{"formula": "K2CdBr2F2", "sg": "I4/mmm", "xc": "r²SCAN+rVV10", "conduction-band effective mass [m_e]": 0.45}
{"formula": "ordered Zn0.625Cd0.375S", "sg": "No. 8", "xc": "PBEsol", "conduction-band effective mass [m_e]": 0.15}
{"formula": "Pb3Mg2S3Se2", "sg": "No. 166", "xc": "PBEsol", "conduction-band effective mass [m_e]": 0.27}
{"formula": "ordered Ge0.1Si0.9", "sg": "No. 160", "xc": "r2SCAN", "conduction-band effective mass [m_e]": 0.26}